rutile TiO₂ (space group #136) by HSE03 (remark: doubtful: it includes the strain energy of another functional's geometry) => total energy with respect to the Pbcn structure 1.42 meV/atom